Calculated properties

- ScCoIrGa [F-43m]: r2SCAN meta-GGA elastic constant (C11) 219 GPa, elastic constant (C12) 126 GPa, elastic constant (C44) 94.9 GPa
- YPd6In [P4/mmm]: r2SCAN meta-GGA elastic constant (C11) 180 GPa, elastic constant (C12) 127 GPa, elastic constant (C13) 133 GPa, elastic constant (C33) 177 GPa, elastic constant (C44) 74.4 GPa, elastic constant (C66) 65.8 GPa
- Cr3W(PO4)6 [P1]: r2SCAN+U elastic constant (C24) 5.6 GPa, elastic constant (C25) -0.1 GPa, elastic constant (C26) -0.4 GPa, elastic constant (C34) -2.1 GPa, elastic constant (C35) 0.2 GPa, elastic constant (C36) -0.2 GPa
- Ge2SiSe6 [C2/c]: r2SCAN+rVV10 elastic constant (C46) 3.8 GPa
- Ba2AlSbSe5 [Cmc21]: r2SCAN+rVV10 elastic constant (C44) 16.6 GPa, elastic constant (C55) 31.0 GPa, elastic constant (C66) 23.0 GPa
- C7H3Cl2N [C2/m]: r2SCAN+rVV10 elastic constant (C44) 2.2 GPa, elastic constant (C55) 5.6 GPa, elastic constant (C66) 12.6 GPa, elastic constant (C15) -4.0 GPa, elastic constant (C25) -2.1 GPa, elastic constant (C35) 1.3 GPa
- La2Ir9B6 [P6/mmm]: r2SCAN meta-GGA elastic constant (C11) 407 GPa, elastic constant (C12) 157 GPa, elastic constant (C13) 146 GPa, elastic constant (C33) 513 GPa, elastic constant (C44) 126 GPa
- Sc2IrGe [P21/m]: r2SCAN meta-GGA elastic constant (C44) 73.7 GPa, elastic constant (C55) 24.5 GPa, elastic constant (C66) 78.5 GPa, elastic constant (C15) 18.4 GPa, elastic constant (C25) 6.2 GPa, elastic constant (C35) -0.3 GPa
- HoTe2O5Cl [P-1]: r2SCAN+rVV10 elastic constant (C45) -2.6 GPa, elastic constant (C46) -0.9 GPa, elastic constant (C56) -0.2 GPa
- C24H22K2O12P4 [P-1]: r2SCAN+rVV10 elastic constant (C44) 5.0 GPa, elastic constant (C55) 8.8 GPa, elastic constant (C66) 14.6 GPa, elastic constant (C14) 0.3 GPa, elastic constant (C15) -6.0 GPa, elastic constant (C16) -2.2 GPa
- CuC2NH2Br [P-1]: r2SCAN+rVV10 elastic constant (C24) 0.7 GPa, elastic constant (C25) 0.6 GPa, elastic constant (C26) -2.3 GPa, elastic constant (C34) 12.9 GPa, elastic constant (C35) 1.4 GPa, elastic constant (C36) -1.9 GPa
- VMo7 [P4/mmm]: r2SCAN meta-GGA elastic constant (C11) 416 GPa, elastic constant (C12) 221 GPa, elastic constant (C13) 155 GPa, elastic constant (C33) 481 GPa, elastic constant (C44) 97.7 GPa, elastic constant (C66) 162 GPa
- NaSr4B3N6 [Im-3m]: r2SCAN meta-GGA elastic constant (C11) 160 GPa, elastic constant (C12) 38.9 GPa, elastic constant (C44) 35.5 GPa
- Zr4ZnP [P4/mcc]: r2SCAN meta-GGA elastic constant (C11) 195 GPa, elastic constant (C12) 77.8 GPa, elastic constant (C13) 93.7 GPa, elastic constant (C33) 173 GPa, elastic constant (C44) 89.8 GPa, elastic constant (C66) 59.3 GPa
- Y2Mg3Cu2 [C2/m]: r2SCAN meta-GGA elastic constant (C46) 3.3 GPa
- Ba4CuAg3 [Pmm2]: r2SCAN meta-GGA elastic constant (C11) 37.0 GPa, elastic constant (C12) 19.0 GPa, elastic constant (C13) 15.2 GPa, elastic constant (C22) 38.8 GPa, elastic constant (C23) 18.1 GPa, elastic constant (C33) 24.5 GPa
- Cr2VTe4 [C2/m]: r2SCAN meta-GGA elastic constant (C11) 76.6 GPa, elastic constant (C12) 32.0 GPa, elastic constant (C13) 24.5 GPa, elastic constant (C22) 103 GPa, elastic constant (C23) 40.6 GPa, elastic constant (C33) 105 GPa
- Ca2CrN3 [P-1]: r2SCAN meta-GGA elastic constant (C24) 2.0 GPa, elastic constant (C25) -0.2 GPa, elastic constant (C26) 4.2 GPa, elastic constant (C34) 16.2 GPa, elastic constant (C35) 3.9 GPa, elastic constant (C36) 6.3 GPa
- vanadyl molybdate [Cm]: r2SCAN+U+rVV10 and HSE06 elastic constant (C46) 1.0 GPa
- ordered FeGa0.5Al0.5 [P4/mmm]: r2SCAN meta-GGA elastic constant (C11) 214 GPa, elastic constant (C12) 148 GPa, elastic constant (C13) 79.6 GPa, elastic constant (C33) 236 GPa, elastic constant (C44) 85.8 GPa, elastic constant (C66) 165 GPa
- Bi2CuO3(SO4) [C2/c]: r2SCAN meta-GGA elastic constant (C11) 89.8 GPa, elastic constant (C12) 41.1 GPa, elastic constant (C13) 53.1 GPa, elastic constant (C22) 152 GPa, elastic constant (C23) 28.0 GPa, elastic constant (C33) 72.6 GPa
- CsHIF7 [P-1]: r2SCAN meta-GGA elastic constant (C44) 4.0 GPa, elastic constant (C55) 6.7 GPa, elastic constant (C66) 7.9 GPa, elastic constant (C14) -1.2 GPa, elastic constant (C15) 3.1 GPa, elastic constant (C16) -0.1 GPa
- BaAlSn3 [Cmcm]: r2SCAN meta-GGA elastic constant (C44) 20.0 GPa, elastic constant (C55) 12.9 GPa, elastic constant (C66) 16.1 GPa
- AuSbS2 [P-1]: r2SCAN+rVV10 elastic constant (C24) 8.7 GPa, elastic constant (C25) 10.3 GPa, elastic constant (C26) 40.2 GPa, elastic constant (C34) -6.5 GPa, elastic constant (C35) 3.2 GPa, elastic constant (C36) 1.4 GPa
- BaMg2Se3 [Immm]: r2SCAN+rVV10 elastic constant (C44) 35.1 GPa, elastic constant (C55) 19.4 GPa, elastic constant (C66) 28.7 GPa
- CsMnGa2(PO4)3·2H2O [C2/c]: r2SCAN+U elastic constant (C46) -0.2 GPa
- Hf2CuP [P21/m]: r2SCAN meta-GGA elastic constant (C46) 15.5 GPa
- CuBr2 [C2/m]: r2SCAN+rVV10 elastic constant (C11) 28.2 GPa, elastic constant (C12) 12.6 GPa, elastic constant (C13) 7.1 GPa, elastic constant (C22) 107 GPa, elastic constant (C23) 10.7 GPa, elastic constant (C33) 25.9 GPa
- CuGaTeSe [I212121]: r2SCAN+rVV10 and r2SCAN elastic constant (C44) 40.2 GPa, elastic constant (C55) 39.2 GPa, elastic constant (C66) 41.3 GPa
- SrCaNi(PO4)2 [P-1]: r2SCAN+U elastic constant (C45) -0.6 GPa, elastic constant (C46) -1.8 GPa, elastic constant (C56) 5.8 GPa
- MgBe2Te3 [Cc]: r2SCAN+rVV10 elastic constant (C44) 26.1 GPa, elastic constant (C55) 23.0 GPa, elastic constant (C66) 29.3 GPa, elastic constant (C15) 8.7 GPa, elastic constant (C25) -6.8 GPa, elastic constant (C35) -0.4 GPa
- SrCo2F6 [P-31m]: r2SCAN+U elastic constant (C11) 114 GPa, elastic constant (C12) 66.9 GPa, elastic constant (C13) 61.7 GPa, elastic constant (C33) 82.8 GPa, elastic constant (C44) 39.5 GPa, elastic constant (C15) 11.1 GPa